Simulation summary

Within r2SCAN, SrGd$_{2}$O$_{4}$ (space group Pnma, orthorhombic) is found to have an absolute ratio of negative- to positive-Grüneisen mode contributions to thermal expansion at 300 K, calculated with r²SCAN of 0.00 % and a direction-averaged CLTE at 300 K (full QHA with r2SCAN) of 11.7 ppm/°C.
Y5Ru2O12 (space group C2/m) was studied in r2SCAN, where its absolute ratio of negative- to positive-Grüneisen mode contributions to thermal expansion at 300 K, calculated with r²SCAN equals 0.00 % and its direction-averaged CLTE at 300 K (full QHA with r2SCAN) equals 6.5 ppm/°C.